Computed values

At the PBEsol level, WFe2Ni5 (I4/mmm) shows a single-crystal elastic constant C13 of 187.8 GPa, a single-crystal elastic constant C33 of 355.9 GPa, a single-crystal elastic constant C44 of 154.6 GPa, a largest atomic spin magnetic moment of 2.161 Bohr magnetons, a Poisson's ratio (Voigt–Reuss–Hill average) of 0.304 and a longitudinal wave speed c_L in a polycrystal of 5.914 km/s.
According to HSE06, MnPd5 (Amm2) has a density of states within about 0.4 eV of the Fermi energy of 0.740 states/eV per atom, a spin polarization around the Fermi energy of -20.41 % and a largest atomic spin magnetic moment of 4.479 Bohr magnetons.
At the HSE06 level, a Ge–Ge defect pair (Ge_In–Ge_In) in cubic diindium trioxide shows a magnetic moment (q = +2) of 0 Bohr magnetons.
At the r2SCAN+rVV10 level, CuHg2AlSe4 (I-4) shows a C11 of 80.1 GPa, a C12 of 55.5 GPa, a C13 of 54.5 GPa, a C33 of 75.3 GPa, a C44 of 28.3 GPa and a C66 of 28.8 GPa.
At the r²SCAN level, Au10Al2Bi (Fmmm) shows a CIELAB lightness of 87, an a* of -1, a CIE 1976 b* coordinate of 7 and a CIE 1976 a,b chroma of 7.
According to r2SCAN + SOC, electrons in α-RuP4 (P21/c) (remark: The undoped crystal's own electrons and holes change the coefficient by 10 μV/K or more up to 10¹⁹ per cm³ at 900 K, and the second set's often at heavier doping and lower temperature too. Those values hang on the gap, and on giving electrons and holes the same relaxation time. r2SCAN usually makes a gap too narrow. HSE06 gives these bands a gap of 1.49 eV) has a thermoelectric power (TEP) at 900 K with doping of 1e+18 per cubic centimetre of -149 μV/K, a thermoelectric power (TEP) at 900 K with doping of 1e+19 per cubic centimetre of -546 μV/K, a thermoelectric power (TEP) at 900 K with doping of 1e+20 per cubic centimetre of -385 μV/K and a thermoelectric power (TEP) at 900 K with doping of 1e+21 per cubic centimetre of -192 μV/K.
At the r²SCAN level, Ti3W (P21/m) shows an ε″ (interband, 0.5 eV) of 96, an ε″ (interband, 0.75 eV) of 56, an ε″ (interband, 1 eV) of 38, an ε″ (interband, 1.25 eV) of 27, an ε″ (interband, 1.5 eV) of 25 and an ε″ (interband, 2 eV) of 20.
According to BLYP, KRhF6 (R-3) has a density of states within about 0.2 eV of the Fermi energy of 0.920 states/eV per atom, a spin polarization around the Fermi energy of -100 % and a largest atomic spin magnetic moment of 1.184 Bohr magnetons.
At the r²SCAN level, full-Heusler Fe2NbAl (Fm-3m) shows a bulk modulus B_0 of 225 GPa.
At the HSE06 level, a silicon divacancy (V_Si–V_Si) in 4H-carborundum (remark: v_Si–v_Si(0) can rearrange into a lower defect; v_Si can rearrange into a lower defect) shows a pair binding energy (V_Si^0 + V_Si^0 -> (V_Si-V_Si)^0, positive if bound) of 0.51 eV.
According to r2SCAN+rVV10, NH4AgMoS4 (I-4) has a formation energy per atom of -0.4 eV atom⁻¹.
At the LDA level, CoGe2 (Cmce) (+3.6% shear strain between [001] and [100]) shows a density of states within about 0.4 eV of the Fermi energy of 0.476 states/eV per atom.
According to r²SCAN, LaNb2O6Cl (Pnma) has a B/G of 1.79, a longitudinal sound velocity v_L of 6.26 km/s, a shear wave velocity of 3.54 km/s, an average speed of sound of 3.94 km/s, a T_D of 475 K and a glass limit of κ_lat of 1.2 W/(m·K).
According to G₀W₀@r2SCAN, Cu2Mg3O5 (C2/m) (start: r²SCAN) has an E_g (G0W0/r2SCAN) of 3.16 eV, a smallest direct QP gap between same-spin bands from single-shot GW on r2SCAN of 3.58 eV, an exchange splitting of the conduction band minimum from G0W0 on top of r2SCAN of 0.00 eV and a spin splitting ΔE_VBM (G₀W₀/r²SCAN) of 0.00 eV.
At the r2SCAN+rVV10 with HSE06 band edges level, Cd on Ag's site in AgCdInS3 (Cm) shows an ε(+1/0) − E_v of 1.23 eV and an E_c − ε(+1/0) of 0.02 eV.
At the r²SCAN level, D03 Fe3Ga shows a Drude plasma frequency of 6.46 eV, a Fermi velocity v_F (rms) of 3.80 ×10⁵ m/s, a ρ·λ of 7.46 ×10⁻¹⁶ Ω m² and a degree of transport spin polarisation of 80 %.
According to r²SCAN, Lu2Rh3Cd (P-3m1) has an ε″ (interband, 0.5 eV) of 11, an ε″ (interband, 0.75 eV) of 36, an ε″ (interband, 1 eV) of 51, an ε″ (interband, 1.25 eV) of 37, an ε″ (interband, 1.5 eV) of 28 and an ε″ (interband, 2 eV) of 15.
At the r²SCAN level, Zn2Ga2O5 (R3m) shows a calculated VBM–CBM gap of 1.7 eV.
According to r²SCAN, Cu4MnSi2S7 (C2) (at 300 K) has a frequency below which phonons contribute 50% of κ_L in 100 nm grains of 45 cm-1 and a frequency below which phonons contribute 90% of κ_L in 100 nm grains of 67 cm-1.
At the r²SCAN level, CaAuAs (P-6m2) (-2.4% axial strain in the [1-100] direction) shows a density of states within about 0.2 eV of the Fermi energy of 0.237 states/eV per atom, a mean magnitude of the group velocity on the Fermi surface of 4.437 10⁵ m/s, an E_strain of 4.115 meV atom⁻¹ and a stress along the uniaxial loading direction (positive for tension) of -2.513 GPa.
At the r2SCAN+rVV10 level, cubic LaAlO3(110) deposited on tetragonal CdZnTe2(100) [zincblende (110)] shows a work of separation of 0.412 J m-2, a minimum interfacial distance of 2.24 Å and an interface dipole potential of -0.665 eV.
At the r²SCAN level, Hg2ZnSe3 (P3m1) shows a lowest ω_opt(Γ) (< 0 if imaginary) of 18.79 cm-1.
At the rev-vdW-DF2 level, Ba4SbTe2Br(100) surface (I4/mmm) (10.3 Å slab) (remark: doubtful: it includes the strain energy of another functional's geometry) shows a surface energy per unit area of 0.4 J m-2.
According to HSE06, Co4B6O13(110) surface (I-43m) (outermost layer half a plane of B, subsurface 2 O, from the bulk band edges) has a surface IP of 7.8 eV.
According to r2SCAN+rVV10, K2AuU2Se6 (C2/m) has a DOS effective mass m_d* of the conduction band of 5.5 m_e, an effective density of states at the conduction band edge at 300 K of 3.2e+20 cm⁻³, an energy distance to the next-lowest conduction band with the same spin orientation of 0.19 eV, a m_h* of 3.6 m_e, a m*_DOS,h of 5.8 m_e and a N_V (300 K) of 3.5e+20 cm⁻³.
According to r2SCAN+rVV10, C18H18Br2N2O2 (P-1) has a calculated direct gap E_g^dir of 3.65 eV.
At the HSE06 + SOC level, the InAs/AlSb interface, strained to GaSb (110) shows a conduction band offset ΔE_c (positive if lower in InAs) of 1.42 eV, a valence band offset ΔE_v (positive if lower in AlSb) of -0.242 eV, a calculated bandgap of InAs of 0.253 eV and a calculated bandgap of AlSb of 1.43 eV. Experimentally, the interface of AlSb with InAs has a conduction band offset of 1.35 eV (in size). Experimentally, the interface of InAs with AlSb has a valence band offset of 0.11 eV (AlSb's edge is the higher, 300 K).
At the r²SCAN level, α-elemental iron (parallel (FM) spin order) shows a density of states within about 0.4 eV of the Fermi energy of 0.767 states/eV per atom, a spin polarization around the Fermi energy of -65.59 % and a largest atomic spin magnetic moment of 2.704 Bohr magnetons. In experiments on Fe (bcc, Im-3m), the ordered moment is 2.22 μB (for Fe, polarised neutron diffraction).
At the BEEF-vdW level, Ag8In (I4/mmm) shows a mean atomic volume of 19 Å³ per atom.
At the PBEsol level, NbCo4Ag (F-43m) shows a bulk modulus B_0 of 213 GPa.
At the r²SCAN level, Sc2ZrOs3Si3 (Amm2) shows a N(E_F) including spin-orbit coupling of 0.25 per eV per atom and a cohesive energy with SOC of 6.53 eV atom⁻¹.
According to r2SCAN, from the optical spectrum, Ru2HfGa (Fm-3m) has a ħω_p (Drude) of 4.60 eV.